Compound & Space group & System & Method & net magnetization [μB/atom] \\
\hline
HfVBr$_{6}$ & P$\bar{3}$1m, No. 162 & 120° magnetic spiral & DFT-LDA & 0.00 \\
TiCu$_{3}$Zn$_{9}$ & C2/m, No. 12 & - & r²SCAN & 0.00 \\
Ti$_{4}$FeIr$_{5}$ & P4/mmm, No. 123 & - & r²SCAN & 0.36 \\
CaPd$_{2}$As$_{2}$ & I4/mmm, No. 139 & - & r²SCAN & 0.00 \\
BaIrO$_{5}$ & P$\bar{1}$, No. 2 & - & r²SCAN & 0.00 \\
Sr2MnPbTe4 & P2/m & - & HSE & 0.62 \\
AcTiO$_{3}$ & Pm$\bar{3}$m, No. 221 & - & r²SCAN & 0.00 \\
FeCoNi6B4 & Amm2 & at 12 GPa & r²SCAN & 0.36 \\
NbAgCo4 & F-43m & on the lattice of NbAgCu4 & optPBE-vdW & 0.71 \\
Pb$_{8}$La$_{4}$V$_{5}$S$_{22}$ & P$\bar{1}$, No. 2 & - & r2SCAN+rVV10 & 0.00 \\
AlSb & P63/mmc & - & r2SCAN+rVV10 & 0.00 \\
KV3Si6O17 & C2/m & - & r2SCAN+U+rVV10 & 0.00 \\
Ca$_{3}$Mn$_{2}$O$_{7}$ & Cmcm, No. 63 & - & r2SCAN+U & 0.00 \\
CuBO$_{2}$ & R$\bar{3}$m, No. 166 & - & r2SCAN+U & 0.00 \\
ordered Ga$_{0.25}$Al$_{0.75}$Sb & Pmn2$_{1}$, No. 31 & - & HSE06+D3 & 0.00 \\
Ru2RhCo3 & P3m1 & (11-20) surface, 7.9 Å film & GGA-PBEsol & 0.89 \\